At the DFT (r2SCAN) level, tetragonal Ca₅Cu₂Zn intermetallic in #140 shows a colour parameter L* of 88, a redness (a*) of -1, a b* coordinate in CIELAB colour space of 4 and a chroma in the CIE L*a*b* colour space of 4.

At the DFT (r2SCAN) level, tetragonal PdAg intermetallic in #141 shows a colour parameter L* of 81, a redness (a*) of 0.00, a b* coordinate in CIELAB colour space of 6 and a chroma in the CIE L*a*b* colour space of 6.

At the DFT (r2SCAN) level, cubic CaSn₇ intermetallic in #225 shows a colour parameter L* of 94, a redness (a*) of 0.00, a b* coordinate in CIELAB colour space of 0.00 and a chroma in the CIE L*a*b* colour space of 0.00.

At the DFT (r2SCAN) level, Ta2Pt9Ag in P4/mmm shows a colour parameter L* of 82, a redness (a*) of 1, a b* coordinate in CIELAB colour space of -2 and a chroma in the CIE L*a*b* colour space of 2.